Computed values

C₂₂H₃₀N₄O₁₂Zn₃ (P1̄) by r2SCAN+rVV10 => average volume of nitrogen atoms by Bader partitioning 12.7 Å3, average volume of hydrogen atoms by Bader partitioning 6.1 Å3, average volume of zinc atoms by Bader partitioning 9.9 Å3, average volume of carbon atoms by Bader partitioning 8.8 Å3, average volume of oxygen atoms by Bader partitioning 16.0 Å3